DFT results

CrTl₃Cl₅ [#63] / r2SCAN+U+rVV10 / volume of the unit cell 954.7 Å³ / number of formula units Z 4
C₃₈H₁₈O₁₂S₂ [#2] / r2SCAN+rVV10 / volume of the unit cell 668.5 Å³ / number of atoms in the cell 70 / volume per atom 9.550 Å³
spinel In₂CdS₄ / AM05 / volume of the unit cell (Z = 8) 1284 Å³
ScY₃O₆ [#206] / r2SCAN / volume of the unit cell 1132 Å³ / number of formula units Z 8
CaV2O6 [C2/m] / r2SCAN+rVV10 / volume of the unit cell (18 atoms) 241.9 Å³
Sc₂AuAgO₄ [#57] / r2SCAN+rVV10 / volume of the unit cell 436.5 Å³ / number of atoms in the cell 32 / volume per atom 13.64 Å³
Fe₂Li₆O₇ [#2] / r2SCAN+U / volume of the unit cell (15 atoms) 135.6 Å³ / volume per atom 9.040 Å³
CuZnS2 [P-4m2] / LDA / volume of the unit cell (4 atoms) 69.94 Å³